DFT results

At the r²SCAN+rVV10 level, amorphous Zn73Hf19In8 oxide (remark: a learned potential made the glass; this method failed its lab check; its conductivities tend to be low) shows an Allen-Feldman thermal conductivity at 600 K of 0.848 W/m-K.
According to r²SCAN+rVV10, amorphous Ge17S83 (remark: a learned potential made the glass; this method failed its lab check; its conductivities tend to be low) has an Allen-Feldman thermal conductivity at 600 K of 0.166 W/m-K.
At the r²SCAN+rVV10 level, glassy HfTiO$_{x}$ (Hf:Ti = 73:27) (remark: a learned potential made the glass; this method failed its lab check; its conductivities tend to be low) shows an Allen-Feldman thermal conductivity at 100 K of 0.412 W/m-K, an Allen-Feldman thermal conductivity at 150 K of 0.586 W/m-K, an Allen-Feldman thermal conductivity at 200 K of 0.722 W/m-K, an Allen-Feldman thermal conductivity at 250 K of 0.822 W/m-K, an Allen-Feldman thermal conductivity at 400 K of 0.988 W/m-K and an Allen-Feldman thermal conductivity at 500 K of 1.04 W/m-K.
According to r²SCAN+rVV10, glassy S$_{0.48}$Ge$_{0.32}$Te$_{0.2}$ (remark: a learned potential made the glass; this method failed its lab check; its conductivities tend to be low) has an Allen-Feldman thermal conductivity at 600 K of 0.175 W/m-K.
At the r²SCAN+rVV10 level, glassy Se$_{0.68}$Ge$_{0.16}$As$_{0.09}$P$_{0.07}$ (remark: a learned potential made the glass; this method failed its lab check; its conductivities tend to be low) shows an Allen-Feldman thermal conductivity at 600 K of 0.144 W/m-K.
At the r²SCAN+rVV10 level, glassy Se$_{0.38}$Sb$_{0.35}$Te$_{0.27}$ (remark: a learned potential made the glass; this method failed its lab check; its conductivities tend to be low) shows an Allen-Feldman thermal conductivity at 600 K of 0.169 W/m-K.
According to r²SCAN+rVV10, glassy Zr$_{0.54}$La$_{0.46}$O$_{1.77}$ (remark: a learned potential made the glass; this method failed its lab check; its conductivities tend to be low) has an Allen-Feldman thermal conductivity at 100 K of 0.438 W/m-K, an Allen-Feldman thermal conductivity at 150 K of 0.597 W/m-K, an Allen-Feldman thermal conductivity at 200 K of 0.707 W/m-K, an Allen-Feldman thermal conductivity at 250 K of 0.780 W/m-K, an Allen-Feldman thermal conductivity at 400 K of 0.890 W/m-K and an Allen-Feldman thermal conductivity at 500 K of 0.921 W/m-K.
According to r²SCAN+rVV10, amorphous Ge35Se36Te29 (remark: a learned potential made the glass; this method failed its lab check; its conductivities tend to be low) has an Allen-Feldman thermal conductivity at 600 K of 0.144 W/m-K.
At the r²SCAN+rVV10 level, amorphous Si81N19 at 2.513 g/cm³ (remark: a learned potential made the glass; this method failed its lab check; its conductivities tend to be low) shows an Allen-Feldman thermal conductivity at 600 K of 0.873 W/m-K.
At the r²SCAN+rVV10 level, a-C₀.₄₂H₀.₂₉Si₀.₂₉ (ρ = 2.034 g/cm³) (remark: a learned potential made the glass; this method failed its lab check; its conductivities tend to be low) shows an Allen-Feldman thermal conductivity at 600 K of 0.932 W/m-K.
At the r²SCAN+rVV10 level, glassy Se$_{0.58}$Te$_{0.2}$Sb$_{0.17}$Ge$_{0.05}$ (remark: a learned potential made the glass; this method failed its lab check; its conductivities tend to be low) shows an Allen-Feldman thermal conductivity at 100 K of 0.136 W/m-K, an Allen-Feldman thermal conductivity at 150 K of 0.142 W/m-K, an Allen-Feldman thermal conductivity at 200 K of 0.145 W/m-K, an Allen-Feldman thermal conductivity at 250 K of 0.146 W/m-K, an Allen-Feldman thermal conductivity at 400 K of 0.147 W/m-K and an Allen-Feldman thermal conductivity at 500 K of 0.147 W/m-K.
According to r²SCAN+rVV10, glassy Zn$_{0.8}$W$_{0.2}$O$_{x}$ (remark: a learned potential made the glass; this method failed its lab check; its conductivities tend to be low) has an Allen-Feldman thermal conductivity at 600 K of 0.688 W/m-K.
At the r²SCAN+rVV10 level, glassy Se$_{0.58}$As$_{0.31}$Te$_{0.11}$ (remark: a learned potential made the glass; this method failed its lab check; its conductivities tend to be low) shows an Allen-Feldman thermal conductivity at 100 K of 0.131 W/m-K, an Allen-Feldman thermal conductivity at 150 K of 0.139 W/m-K, an Allen-Feldman thermal conductivity at 200 K of 0.142 W/m-K, an Allen-Feldman thermal conductivity at 250 K of 0.143 W/m-K, an Allen-Feldman thermal conductivity at 400 K of 0.145 W/m-K and an Allen-Feldman thermal conductivity at 500 K of 0.146 W/m-K.
According to r²SCAN+rVV10, glassy indium tin oxide (Sn/(In+Sn) = 0.32) (remark: a learned potential made the glass; this method failed its lab check; its conductivities tend to be low) has an Allen-Feldman thermal conductivity at 600 K of 0.883 W/m-K.
At the r²SCAN+rVV10 level, glassy Zr-Hf-O (cation ratio Zr:Hf = 79:21) (remark: a learned potential made the glass; this method failed its lab check; its conductivities tend to be low) shows an Allen-Feldman thermal conductivity at 100 K of 0.463 W/m-K, an Allen-Feldman thermal conductivity at 150 K of 0.663 W/m-K, an Allen-Feldman thermal conductivity at 200 K of 0.808 W/m-K, an Allen-Feldman thermal conductivity at 250 K of 0.909 W/m-K, an Allen-Feldman thermal conductivity at 400 K of 1.07 W/m-K and an Allen-Feldman thermal conductivity at 500 K of 1.11 W/m-K.
At the r²SCAN+rVV10 level, glassy Hf$_{0.59}$Al$_{0.24}$Ta$_{0.17}$O$_{1.96}$ (remark: a learned potential made the glass; this method failed its lab check; its conductivities tend to be low) shows an Allen-Feldman thermal conductivity at 600 K of 0.983 W/m-K.
According to r²SCAN+rVV10, glassy Hf$_{0.55}$La$_{0.36}$Ta$_{0.09}$O$_{1.86}$ (remark: a learned potential made the glass; this method failed its lab check; its conductivities tend to be low) has an Allen-Feldman thermal conductivity at 100 K of 0.400 W/m-K, an Allen-Feldman thermal conductivity at 150 K of 0.537 W/m-K, an Allen-Feldman thermal conductivity at 200 K of 0.637 W/m-K, an Allen-Feldman thermal conductivity at 250 K of 0.708 W/m-K, an Allen-Feldman thermal conductivity at 400 K of 0.818 W/m-K and an Allen-Feldman thermal conductivity at 500 K of 0.850 W/m-K.
According to r²SCAN+rVV10, glassy Zn$_{0.65}$Al$_{0.14}$Si$_{0.13}$Sn$_{0.08}$O$_{1.28}$ (remark: a learned potential made the glass; this method failed its lab check; its conductivities tend to be low) has an Allen-Feldman thermal conductivity at 100 K of 0.428 W/m-K, an Allen-Feldman thermal conductivity at 150 K of 0.555 W/m-K, an Allen-Feldman thermal conductivity at 200 K of 0.638 W/m-K, an Allen-Feldman thermal conductivity at 250 K of 0.694 W/m-K, an Allen-Feldman thermal conductivity at 400 K of 0.783 W/m-K and an Allen-Feldman thermal conductivity at 500 K of 0.810 W/m-K.
According to r²SCAN+rVV10, amorphous Sn67In24Zn9 oxide (remark: a learned potential made the glass; this method failed its lab check; its conductivities tend to be low) has an Allen-Feldman thermal conductivity at 600 K of 0.909 W/m-K.